Computed values

crystal & space group & method & result \\
\hline
ThAs2 & P4/nmm & r²SCAN & ħω_p (intraband, unscreened) 5.00 eV; minimum unscreened plasma energy over polarizations 3.19 eV; lowest plasmon excitation energy 16.86 eV; percentage of solar radiation absorbed by an opaque slab 48 %; T_vis of a 10 nm film 48 %; hyperbolic window width 0.00 eV \\
trigonal Si3N4(10-10) on a CuGaSe2(110) substrate & - & r2SCAN+rVV10 & separation work 1.33 J/m^2; minimum atom–atom distance between film and substrate 1.83 Å; interface dipole 0.107 eV \\
triclinic Cu-Ag-Al compound Cu3AgAl3 & #1 & r²SCAN & K0 124 GPa \\
triclinic C2H12F6N2O6P2U2 & #2 & r2SCAN+rVV10 & elastic stiffness constant C44 23.7 GPa; elastic stiffness constant C55 11.3 GPa; elastic stiffness constant C66 25.5 GPa; elastic stiffness constant C14 -6.9 GPa; elastic stiffness constant C15 7.0 GPa; elastic stiffness constant C16 -6.5 GPa \\